| Formula | Symmetry | Method | Result |
|---|---|---|---|
| Bi₃Ca₆O₂ | #139 | r2SCAN+rVV10 | Fermi-level DOS including spin-orbit effects 0.30 per eV per atom |
| Y2Zr2O7 | C2/m | DFT-r2SCAN | electron effective mass m_e* at 13° from the (001) normal 0.48 m_e; electron effective mass along b 0.54 m_e; m_e* at 13° from a 0.56 m_e |
| Ir₂NiRh | #119 | DFT-r2SCAN | free-carrier plasma energy without interband screening 6.18 eV; lowest principal unscreened plasma frequency 4.41 eV; localized surface plasmon resonance quality factor −ε_1/ε_2 at 633 nm 0.59; opaque-surface solar absorptance α_sol 23 %; luminous transmittance of a 10 nm thick film 8 %; bandwidth of hyperbolic dispersion 0.00 eV |
| Ga₂LaSc | #123 | BEEF-vdW | ΔH_f -0.58 eV per atom |